[r²SCAN, with a core hole] LaCoSn2 in Cmcm, element: Co: average Co 2p3/2 binding energy (core-hole method) = 777.60 eV, maximum Co 2p3/2 BE difference between sites = 0.00 eV